Computed values

LDA run on Ti4Pb2O9ClF in No. 8 finished: unit cell volume = 445.0 Å³, number of atoms in the cell = 34, volume per atom = 13.09 Å³